Calculated properties

Task: estimate the PW91 result for ZrBe5 (R32).
Answer: volume of the unit cell (hexagonal axes) 210.7 Å³ and number of atoms in the cell 18

Q: What does PET-OMAD-S (machine-learned potential) give for TiIr2NbO8 (Cmmm)?
A: The volume of the unit cell (Z = 2) is 260.2 Å³.

Task: estimate the r2SCANh result for AgV2O6 (P-1).
Answer: volume of the unit cell (9 atoms) 104.1 Å³

Task: estimate the SevenNet-l3i5 (machine-learned potential) result for Pb2AlTaO6 (Fm-3m).
Answer: volume of the unit cell 497.2 Å³, number of atoms in the cell 40 and volume per atom 12.43 Å³

Q: What does r²SCAN give for AuIrS2 (R-3m)?
A: The volume of the unit cell (hexagonal axes) is 230.6 Å³ and the number of formula units Z is 3.

Q: What does r²SCAN give for CaIrO3-type sodium zinc fluoride?
A: The volume of the unit cell (Z = 4) is 225.4 Å³ and the volume per atom is 11.27 Å³.

Task: estimate the HSE06+D3 result for HfZrTiPtS8 (P2/m).
Answer: volume of the unit cell (12 atoms) 252.7 Å³

Q: What does r2SCAN+rVV10 give for RbBe2PuCl8 (R-3)?
A: The volume of the unit cell (hexagonal axes, 36 atoms) is 891.4 Å³ and the volume per atom is 24.76 Å³.

Q: What does HISS give for PdAu2InBi (P3m1)?
A: The volume of the unit cell is 245.2 Å³, the number of atoms in the cell is 10 and the volume per atom is 24.52 Å³.

Task: estimate the GFN1-xTB (tight binding) result for V3MoC4 (I4/mmm).
Answer: volume of the unit cell 285.5 Å³ and number of formula units Z 4

Task: estimate the MACE-MPA-0+D3(BJ) (machine-learned potential) result for SiS2 (I4/mcm).
Answer: volume of the unit cell 300.8 Å³ and number of formula units Z 4

Task: estimate the r²SCAN result for bismuth(III) phosphate (I41/amd).
Answer: volume of the unit cell 313.9 Å³ and number of formula units Z 4

Q: What does r2SCAN+D3(BJ)+SOC give for AlW5 (C2/m)?
A: The volume of the unit cell is 186.4 Å³, the number of atoms in the cell is 12 and the volume per atom is 15.53 Å³.

Task: estimate the r²SCAN result for LuVO3 (Pnma).
Answer: volume of the unit cell 217.6 Å³ and number of formula units Z 4

Q: What does MACE-MPA-0 (machine-learned potential) give for NbSnC2 (P-4m2)?
A: The volume of the unit cell is 62.49 Å³ and the number of atoms in the cell is 4.

Q: What does EAM (force field) give for PtPb4 (P4/nbm) (remark: doubtful: it relaxed to a cell whose proportions differ from the given one's by over 8%)?
A: The volume of the unit cell (Z = 2) is 291.5 Å³.